Computed values

Q: What does DFT (r2SCAN) give for Na3U2HfN6 (space group C2/m)?
A: The E above hull is 0.0 meV per atom, the cohesive energy is 5.40 eV atom⁻¹, the density of states at the Fermi energy is 0.12 per eV per atom, the unenhanced Sommerfeld coefficient γ is 3.5 mJ/(mol K²), the mass density is 7.92 g/cm3 and the SOC-corrected formation energy is -1.336 eV atom⁻¹.

Q: What does DFT (r2SCAN) give for Sc4AsP2S (space group P2/m)?
A: The E above hull is 4 meV per atom, the cohesive energy is 5.41 eV atom⁻¹, the density of states at the Fermi energy is 0.23 per eV per atom, the unenhanced Sommerfeld coefficient γ is 4.32 mJ/(mol K²) and the mass density is 3.82 g/cm3.